With r²SCAN+rVV10, we obtain for the (1 0 1) facet of AgCuSnTe$_3$ in P2$_1$/m (Sn termination above Te) an outer atoms move out from slab middle (Sn) of -0.40 Å.